Simulation summary

| Compound | Space group | Functional | Result |
|---|---|---|---|
| LuGaYN3 | Imm2, No. 44 | r²SCAN+rVV10 | cell volume (Z = 2) 150.1 Å³ |
| NiOsSb6 | C2/m, No. 12 | r²SCAN+rVV10 | unit cell volume 781.8 Å³; number of atoms in the cell 32; volume per atom 24.43 Å³ |
| Hf25Te52 | R-3 | rev-vdW-DF2 | cell volume V (hexagonal axes, Z = 3) 7085 Å³ |
| CdAs2 | I4122, No. 98 | r²SCANh | unit cell volume (12 atoms) 303.1 Å³ |
| SrSn(PO4)2 | P-3, No. 147 | DFT (r2SCAN) | cell volume V 153.4 Å³; number of atoms in the cell 12 |
| Ti4Ni4Si3Ge | P-43m, No. 215 | MACE-MPA-0+D3(BJ) (machine-learned potential) | conventional cell volume 168.8 Å³; number of formula units Z 1 |
| B2 LaAg | - | DFT (r2SCAN) | unit cell volume 55.57 Å³; number of atoms in the cell 2 |
| Sc2TiSiO7 | Cm, No. 8 | rigid-ion Morse (force field) | unit cell volume (Z = 2) 274.6 Å³ |
| Th2SbP | R-3m, No. 166 | DFT (r2SCAN) | unit cell volume (hexagonal axes) 343.9 Å³; number of atoms in the cell 12 |
| CuC2N3 | Pnma, No. 62 | DFT (PBEsol) | unit cell volume 334.6 Å³; number of atoms in the cell 24 |
| zircon-type LuPO4 | I41/amd | PET-OMAD-S (machine-learned potential) | unit cell volume 281.0 Å³; number of formula units Z 4 |
| CrIr | P-6m2 | DFT (PBEsol) | unit-cell volume (Z = 1) 25.48 Å³; volume per atom 12.74 Å³ |